We ran PBEsol on LuCrO3 [Pnma] (remark: not the ground state) and found that its magnetic moment is 3.0 μB/formula unit. We ran r2SCAN on N5Ti3Y [#12] and found that its net moment per formula unit is 0.00 μB. We ran LDA on Pt7Co [I4/mmm] (remark: not the ground state) and found that its magnetic moment per formula unit is 0.00 μB. When AgVO3 [I-4] is calculated with PBE, the total magnetic moment is 0.00 μB per formula unit. When Ga11La6NbO28 [#5] is calculated with r2SCAN, the total spin moment is 0.00 μB per formula unit. When Cl6Cs2GaSb [#225] is calculated with r²SCAN+rVV10, the net magnetic moment is 0.00 μB per formula unit. When MoO6Sr2Zn [#14] is calculated with r2SCAN, the magnetic moment is 0.00 μB/formula unit. We ran vdW-DF-cx on CaPbS2 [P4/mmm] and found that its total magnetic moment is 0.00 μB/formula unit. When C4NNbTi4 [#87] is calculated with r2SCAN, the total spin moment per formula unit is 0.00 μB. We ran r2SCAN on MnCu2 [C2/m] and found that its magnetic moment per formula unit is 0.00 μB. We ran r2SCAN on O6TaVW [#102] (remark: not the ground state) and found that its total magnetic moment is 1.93 μB per formula unit. When YCo4Sn4Ge2 [I-42m] is calculated with r2SCAN, the net moment per formula unit is 1.37 μB. When NaTlBr4 [I-42m] is calculated with r²SCAN+rVV10, the net magnetic moment is 0.00 μB/formula unit. When AgCr3O8 [#12] is calculated with PBEsol (remark: other calculations of this phase find no net moment), the total magnetic moment per formula unit is 3.00 μB. We ran PBEsol on AgTi [#51] and found that its total spin moment is 0.32 μB per formula unit. We ran r2SCAN on AmMoN3 [#15] and found that its total magnetic moment is 6.0 μB/formula unit.